Simulation summary

La₃Rh₂Zn₉ (space group Immm) by r2SCAN → states at the Fermi level 0.49 per eV per atom
Pt₃Zn₄ (space group R3̄m) by r2SCAN → states at the Fermi level 0.33 per eV per atom
HoNiAl4 (space group Cmcm) by r2SCAN → states at the Fermi level 0.32 per eV per atom
CN₃S₄Y₈ (space group R3̄m) by r2SCAN → states at the Fermi level 0.29 per eV per atom
GaMo₆Ru (space group Pm3̄) by r2SCAN → states at the Fermi level 1.07 per eV per atom
Pr₇Pt₃ (space group P6₃mc) by r2SCAN → states at the Fermi level 1.04 per eV per atom
Au₂Ca₂In (space group P4/mbm) by r2SCAN → states at the Fermi level 0.54 per eV per atom
Mg₂Pd₅Te (space group Pbam) by r2SCAN → states at the Fermi level 0.44 per eV per atom
AgMg₂Sc (space group I4/mmm) by r2SCAN → states at the Fermi level 0.52 per eV per atom
Ag₃SiSr (space group P4/nmm) by r2SCAN → states at the Fermi level 0.48 per eV per atom
AlLa₅ (space group Cmmm) by r2SCAN → states at the Fermi level 1.17 per eV per atom
AlFe₄GaTi₂ (space group P4/mmm) by r2SCAN → states at the Fermi level 0.61 per eV per atom